{"compound": "Ti3Fe8In", "space_group": "R3m, rhombohedral", "method": "r²SCAN", "E_f [eV/atom]": -0.2}